DFT results

We ran vdW-DF-cx on Mg(OH)2·H2O in C2 and found that its conventional cell volume (Z = 2) is 128.2 Å³.
When Sc2RuCd2 in I4/mmm is calculated with DFT-PBEsol, the cell volume V is 190.1 Å³, the number of formula units Z is 2 and the volume per atom is 19.01 Å³.
When NbAs in P63/mmc is calculated with SCAN, the volume of the conventional unit cell is 71.00 Å³ and the number of formula units Z is 2.
We ran DFT-PBE on Fe2OF3 in Pmn21 (remark: not the ground state; doubtful: the cells may be in different spin or electronic states, so their differences needn't come from the stated change) and found that its conventional cell volume is 144.6 Å³, its number of atoms in the cell is 12 and its volume per atom is 12.05 Å³.
When C18H10O2 in P21/c is calculated with r2SCAN+D4, the cell volume (60 atoms) is 592.0 Å³.
When Y2TaAs3O in Immm is calculated with DFT-r2SCAN, the unit-cell volume is 297.3 Å³ and the number of atoms in the cell is 14.
When CuZn2InS4 in Pmn21 is calculated with DFT-HSE06, the unit cell volume (Z = 2) is 332.0 Å³ and the volume per atom is 20.75 Å³.
We ran DFT-r2SCAN on MgZrCd in P4/nmm and found that its cell volume V is 130.1 Å³ and its number of formula units Z is 2.
When Na6ZnGe2 in C2/m is calculated with optB88-vdW, the cell volume (Z = 2) is 449.2 Å³.
When Li2AuSn in F-43m is calculated with PBEsol+D3(BJ), the unit cell volume (Z = 4) is 254.8 Å³.
We ran DFT-r2SCAN on Na5SnTe in P4/mmm and found that its cell volume is 208.1 Å³, its number of atoms in the cell is 7 and its volume per atom is 29.73 Å³.
When Ba2LuBO2N2 in C2/m is calculated with DFT-r2SCAN, the cell volume is 267.0 Å³ and the number of atoms in the cell is 16.
When Cr2C in I4/mcm is calculated with MACE-MPA-0 (machine-learned potential), the unit cell volume is 103.8 Å³ and the number of formula units Z is 4.
When ferroelectric LiTaO3 in R3c is calculated with DFT-r2SCAN, the volume of the conventional unit cell (hexagonal axes) is 315.7 Å³ and the number of atoms in the cell is 30.
When PtNi2 in Cmcm is calculated with r2SCAN-L, the unit cell volume (12 atoms) is 150.3 Å³.
When YCrGeO5 in Pbam is calculated with r2SCAN+U, the conventional cell volume (Z = 4) is 353.0 Å³ and the volume per atom is 11.03 Å³.
We ran DFT-PBE on cubic Laves phase ZrCo2 and found that its volume of the unit cell (Z = 8) is 327.4 Å³ and its volume per atom is 13.64 Å³.
We ran MACE-MPA-0 (machine-learned potential) on Pb4MoWCr2O12 in I4/mmm (remark: not the ground state) and found that its unit cell volume is 525.5 Å³, its number of formula units Z is 2 and its volume per atom is 13.14 Å³.
When Pb2HgZnTe4 in Pmm2 is calculated with B1WC, the unit cell volume (8 atoms) is 302.3 Å³.
We ran DFT-r2SCAN on CaTi4Sn3O12 in Pmmn and found that its cell volume is 550.8 Å³ and its number of atoms in the cell is 40.
We ran DFT-r2SCAN on Y2Zn5Si in Cmcm and found that its unit cell volume (Z = 4) is 577.6 Å³.
When LaCuOTe in P4/nmm is calculated with revTPSS, the unit cell volume is 158.7 Å³ and the number of atoms in the cell is 8.
When CuNiCoF6 in C2/c is calculated with r2SCAN+U, the volume of the unit cell (Z = 4) is 404.3 Å³.
We ran SOGGA on CaAgPb2 in P4/nmm and found that its volume of the unit cell is 202.8 Å³ and its number of atoms in the cell is 8.